Calculated properties

HSE06 predicts that intermetallic Fe<sub>2</sub>PtPd in P4/mmm, #123 has a v<sub>t</sub> (polycrystal) of 2.445 km s⁻¹ and an elastic Debye temperature θ<sub>D</sub> of 336.6 K.
PBEsol gives BeHgZn3S3Te2 in No. 8 a v<sub>t</sub> (polycrystal) of 2.245 km s⁻¹ and an elastic Debye temperature θ<sub>D</sub> of 265.4 K.
PBEsol predicts that Cs<sub>5</sub>HBr<sub>3</sub>F in Cm, #8 has a v<sub>t</sub> (polycrystal) of 1.167 km s⁻¹, an elastic Debye temperature θ<sub>D</sub> of 114.0 K and a direction-averaged hole mass m<sub>h</sub> (harmonic mean) of 1.529 mₑ.
SevenNet-l3i5 (machine-learned potential) gives intermetallic Li<sub>3</sub>AlCu<sub>12</sub> in Im-3m, #229 a v<sub>t</sub> (polycrystal) of 2.187 km s⁻¹ and an elastic Debye temperature θ<sub>D</sub> of 319.0 K.
PET-OMat-S (machine-learned potential) gives Ti6CrMn2Ir3 in Cmmm a v<sub>t</sub> (polycrystal) of 3.056 km s⁻¹ and an elastic Debye temperature θ<sub>D</sub> of 419.3 K.
MACE-MPA-0 (machine-learned potential) predicts that NaLi3Ti4Ir4Sn4 in P-43m has a v<sub>t</sub> (polycrystal) of 2.375 km s⁻¹ and an elastic Debye temperature θ<sub>D</sub> of 315.4 K.
PBEsol gives K2Li4AsSb in Pmm2 a v<sub>t</sub> (polycrystal) of 2.208 km s⁻¹ and an elastic Debye temperature θ<sub>D</sub> of 249.7 K.
PET-OMAD-S (machine-learned potential) predicts that In7SnPb in P312 has a v<sub>t</sub> (polycrystal) of 0.790 km s⁻¹ and an elastic Debye temperature θ<sub>D</sub> of 90.09 K.